DFT results

* Co3Ni in R-3m: PBEsol volume of the conventional unit cell (hexagonal axes, Z = 3) 124.4 Å³
* Cu2AuSn in Fm-3m: PBEsol conventional cell volume (Z = 4) 247.6 Å³
* HfWO4 in P4/mmm: MACE-MPA-0 (machine-learned potential) volume of the unit cell 64.87 Å³, number of atoms in the cell 6, volume per atom 10.81 Å³
* Ba2Ag3InSn4 in P-4m2: r2SCAN unit cell volume (10 atoms) 275.3 Å³, volume per atom 27.53 Å³
* KLiSe in P4/nmm: PBEsol volume of the conventional unit cell (Z = 2) 142.8 Å³, volume per atom 23.80 Å³
* CdZn3Se3Te in Pmm2: PBEsol volume of the conventional unit cell (8 atoms) 200.7 Å³
* AgReO4 in I4_1cd: PBE0 (remark: doubtful: the cell isn't fully relaxed) unit cell volume (Z = 16) 1762 Å³
* Ca2AuCuP2 in P-6m2: LDA volume of the unit cell (6 atoms) 111.9 Å³, volume per atom 18.65 Å³
* ilmenite-type NaNbO3 in R-3: PBE conventional cell volume (hexagonal axes) 399.9 Å³, number of formula units Z 6, volume per atom 13.33 Å³
* AlIn2Ga3N6 in C2/m: GFN1-xTB (tight binding) volume of the unit cell (Z = 2) 286.5 Å³
* Ba3Si6N4O9 in P3: SevenNet-l3i5 (machine-learned potential) unit cell volume (Z = 1) 320.4 Å³
* Ti2Ta2SeS in Imma: rVV10 unit cell volume 443.0 Å³, number of atoms in the cell 24
* Sr11Sb4Te5 in Cc: r²SCAN+rVV10 cell volume (80 atoms) 2909 Å³
* Tl2CuSnS4 in I-4: r²SCAN+rVV10 unit cell volume (16 atoms) 393.3 Å³, volume per atom 24.58 Å³
* CuGaTe2 in R-3m: PBEsol cell volume (hexagonal axes, 12 atoms) 269.5 Å³, volume per atom 22.46 Å³
* pseudo-hollandite TlCr5Se8: rev-vdW-DF2 unit cell volume 572.6 Å³, number of atoms in the cell 28, volume per atom 20.45 Å³